Within r2SCAN+rVV10 with HSE06 band edges, the Cd self-interstitial (Cd$_\text{i}$) in greenockite (cadmium monosulfide) (remark: further charges may be stable) is found to have a (2+/+) double donor level above the valence band of 1.82 eV, a (2+/+) double donor level below the conduction band of 0.41 eV, a (+/0) donor level above the valence band of 1.99 eV and a (+/0) donor level below the conduction band of 0.24 eV.
RaMgF$_{4}$ (space group #63) was studied in r2SCAN+rVV10, where its total magnetic moment per atom equals 0.0 μB per atom.
Within DFT-r2SCAN, TaNb3Ru4 (space group P4/mmm) is found to have a reflectance at 450 nm of 60 %, a reflectance at 550 nm of 54 %, a reflectance at 633 nm of 54 % and a reflectance at 650 nm of 54 %.
A P–O defect pair (P$_\text{Si}$–O$_\text{i}$) in zinc-blende SiGe (ordered arrangement of the alloy atoms) was studied in DFT-HSE06 (remark: P_Si–O_i(+1) can rearrange into a lower defect; shallow levels aren't counted), where its most favorable charge state for all E$_{F}$ from VBM to CBM equals 1 e.
Within DFT-HSE06, Ag$_{3}$H$_{2}$F (space group #71) (pressure: 1.5 GPa) is found to have a lowest optical-branch frequency at the BZ center (negative for an imaginary mode) of -120.9 cm⁻¹.
Within DFT-HSE06, Fe incorporated on the Si site (Fe$_\text{Si}$) in glassy Si$_{4}$N$_{2}$O$_{5}$ (average over sites) (remark: this method missed its lab check in oxides; a learned potential made the glass; HSE06 spreads holes too much in silica) is found to have a vertical charge transition level above the VBM, charge 0 to -1 of 2.19 eV, an unrelaxed charge transition level, energy below E$_{CBM}$, 0 → -1 in the 0 geometry of 3.26 eV, a vertical charge transition level above the VBM, charge -2 to -1 of 3.24 eV and an unrelaxed charge transition level, energy below E$_{CBM}$, -2 → -1 in the -2 geometry of 2.21 eV.
Within r2SCAN+rVV10 with HSE06 band edges, GeAsSe(001) (Pnna) on top of HfO$_{2}$(100) (Pca2$_{1}$) is found to have a VBO (GeAsSe relative to HfO$_{2}$) of 1.95 eV and a CBO (GeAsSe relative to HfO$_{2}$) of -1.82 eV.
Within r2SCAN+rVV10, amorphous Al62Lu38 oxide (remark: a learned potential made the glass) is found to have a site-averaged Al Born charge of 2.73 e, a site-averaged Lu Born charge of 3.50 e and a site-averaged O Born charge of -2.01 e.
CaInBi$_{2}$ (space group #123) was studied in r2SCAN+rVV10, where its interband contribution to ε$_{2}$ at 3 eV equals 9.0 and its interband contribution to ε$_{2}$ at 5 eV equals 5.3.
Li2AgF5 (space group C2/m) was studied in DFT-r2SCAN, where its E$_{form}$ equals -2.1 eV/atom.
SrNi$_{2}$GaSi (space group #129) was studied in DFT-HSE06 (remark: doubtful: it relaxed to a cell whose proportions differ from the given one's by over 8%), where its E$_{form}$ equals -0.5 eV/atom.
Within DFT-r2SCAN, hexagonal thulium(III) hydride (space group #165) is found to have a distance between the nearest thulium and hydrogen atoms of 2.08 Å and a nearest-neighbour spacing d(H–H) of 2.09 Å.
Within DFT-r2SCAN, Ce3Cu4Sn4 (space group Immm) is found to have a per-atom electron population of the occupied Ce(5d) states of 2.3, a cerium 5d band centre (filled states only, Fermi level at zero) of -2.21 eV, a per-atom electron population of the occupied Ce(4f) states of 1.1, a cerium 4f band centre (filled states only, Fermi level at zero) of -0.34 eV, a per-atom electron population of the occupied Cu(3d) states of 9.7 and a copper 3d band centre (filled states only, Fermi level at zero) of -2.91 eV.
V$_{8}$Mn (space group #139) was studied in DFT-r2SCAN, where its optical absorption per unit volume of a small spherical particle in water between 400 and 700 nm equals 10 μm²/μm³ and its optical absorption per unit volume of a small spherical particle in water between 700 and 1350 nm equals 4.9 μm²/μm³.
Within r2SCAN with HSE06 band edges, Ho incorporated on the Hg sublattice (Ho$_\text{Hg}$) in wurtzite-stannite Cu$_{2}$HgGeS$_{4}$ (space group #31) (in the growth regime where the defect forms most readily) is found to have a formation energy (E$_{F}$ = E$_{g}$/2) of 1.10 eV.
Within PET-OMAD-S (machine-learned potential), B4P2BiSb (space group P-4m2) is found to have a lowest optical-branch frequency at the BZ center (negative for an imaginary mode) of 82.39 cm⁻¹.
Within DFT-PBEsol, rock-salt plutonium telluride is found to have a total magnetic moment per atom of 2.9 μB per atom.
Within HISS, a sheet of SnHgSe2 is found to have a calculated electronic band gap of 1.0 eV.
Within HSE06 + spin-orbit coupling, electrons in Mg$_{3}$CdS$_{4}$ (space group #215) is found to have a (PF/τ)_max (300 K) of 2.1 ×10¹⁰ W/(m K² s), a (PF/τ)_max (600 K) of 5.6 ×10¹⁰ W/(m K² s) and a (PF/τ)_max (900 K) of 10 ×10¹⁰ W/(m K² s).
Within DFT-r2SCAN, Mg$_{2}$AsI$_{6}$Br (space group #2) is found to have a calculated E$_{P}$ at the smallest direct gap of 0.00 eV.
tetragonal tungsten bronze Ba$_{3}$Nb$_{5}$O$_{15}$ was studied in DFT-r2SCAN, where its volume per atom equals 14 Å³ per atom.
KBaP (space group #216) was studied in SOGGA, where its calculated minimum direct band gap equals 1.245 eV.
Within DFT-r2SCAN, SrAu$_{2}$Zn$_{6}$ (space group #123) is found to have an E$_{form}$ of -0.3 eV/atom.
Mg$_{2}$Al$_{6}$N (space group #225) was studied in DFT-r2SCAN, where its density of states N(E) averaged over approximately E$_{F}$ ± 0.2 eV equals 0.426 states/eV per atom.
Within DFT-r2SCAN, RaTe (radium telluride) (space group #225) (temperature: 300) is found to have a c-axis lattice thermal conductivity at 300 K from the Boltzmann transport equation with r2SCAN of 5.09 W m-1 K-1.
Within DFT-r2SCAN, C substituting for Zn in wurtzite ZnSe (space group P63mc) (1 in 18) is found to have a calculated max. energy gap near E$_{F}$ of 1.411 eV and a calculated occupied-unoccupied gap of 1.411 eV. When undoped ZnSe (wurtzite, P63mc) is measured, the band gap is 2.8 eV (300 K, direct).
ThSe$_{2}$Br$_{2}$ (space group #12) was studied in DFT-HSE06, where its calculated electronic band gap equals 2.3 eV.
Within r2SCAN+U, Cs$_{2}$Ni$_{3}$F$_{8}$ (space group #12) is found to have a spontaneous magnetization of 0.10 T.
Within r2SCAN+rVV10 shifted to the HSE06 gap, C$_{5}$H$_{7}$NO$_{3}$ (space group #43) is found to have a direct-transition absorption onset at α = 1 × 10⁴ cm⁻¹ of 5.11 eV, a calculated absorption onset energy minus bandgap of 0.03 eV, a direct-transition absorption onset at α = 10 × 10⁴ cm⁻¹ of 5.11 eV, an α$_{dir}$(589 nm) of 0.00 per μm and an ideal solar cell efficiency for a 0.5 μm thick absorber with direct absorption only of 0.0 %.
Within DFT-r2SCAN, tetragonal zirconium oxide sulfide (space group #129) is found to have a per-atom electron population of the occupied Zr(4d) states of 2.0, a centre of gravity of the occupied Zr 4d states with respect to the top of the valence band of -3.97 eV, a per-atom electron population of the occupied O(2p) states of 4.9, a centre of gravity of the occupied O 2p states with respect to the top of the valence band of -4.49 eV, a per-atom electron population of the occupied S(3p) states of 4.6 and a centre of gravity of the occupied S 3p states with respect to the top of the valence band of -2.72 eV.
Within DFT-r2SCAN, Cu$_{2}$GaAlS$_{4}$ (space group #82) is found to have a peak center of the strongest Raman line of 314 cm⁻¹, a Raman peak area percent (strongest line) of 52, an absolute Raman scattering efficiency of the strongest line of 2600 ×10⁻⁹ per cm per sr, a combined scattering efficiency of all Raman-active modes of 5000 ×10⁻⁹ per cm per sr and an average electronic dielectric constant of 6.65.
Within DFT-HSE06, RbCl$_{2}$ (space group #139) ((110)-plane biaxial strain: +1.5%) is found to have a calculated electronic band gap of 4.3 eV.